{"compound": "InSb2P3S12", "space_group": "I-4", "method": "r2SCAN+rVV10", "total spin moment per formula unit [μB]": 0.00}
{"compound": "P2S16", "space_group": "P1, triclinic", "method": "r2SCAN+D4", "total magnetic moment [μB/formula unit]": 0.00}
{"compound": "AgFeO2", "space_group": "Pna2_1, orthorhombic", "method": "DFT (r2SCAN)", "M_tot [μB per formula unit]": 0.00}
{"compound": "AsCuGaTi", "space_group": "P4/nmm, tetragonal", "method": "r2SCAN+rVV10", "total magnetic moment per formula unit [μB]": 0.00}